Formula	Symmetry	Functional	Volume of the unit cell (Z = 1) [Å³]
CrWCu2Al2	P4mm, #99	BEEF-vdW	81.81